Compound & Symmetry & Method & Result \\
\hline
Ho$_{4}$O$_{5}$Br$_{2}$ & P-4m2, No. 115 & r2SCAN+D4 & unit cell volume 196.1 Å³; number of atoms in the cell 11 \\
Hf$_{3}$SnS$_{8}$ & P2, No. 3 & hybrid DFT (HSE06) & unit cell volume (12 atoms) 262.0 Å³ \\
BaMnF5 & P212121 & r2SCAN+rVV10 & unit cell volume (Z = 4) 387.0 Å³ \\
Pt$_{3}$STe$_{3}$Se$_{2}$ & R3, No. 146 & optB88-vdW & unit cell volume (hexagonal axes, 27 atoms) 634.7 Å³ \\
Pt$_{2}$Cd & P-3m1, No. 164 & DFT (PBEsol) & unit cell volume 47.96 Å³; number of atoms in the cell 3 \\
defect chalcopyrite ZnGa$_{2}$Te$_{4}$ & - & DFT-LDA & unit cell volume 398.1 Å³; number of atoms in the cell 14; volume per atom 28.44 Å³ \\
Mg2Gd3In & Cmmm & PET-OMat-S (machine-learned potential) & unit cell volume (12 atoms) 333.9 Å³ \\
NbMoN$_{2}$ & P-6m2, No. 187 & DFT (PBE) & unit cell volume 83.81 Å³; number of atoms in the cell 8; volume per atom 10.48 Å³ \\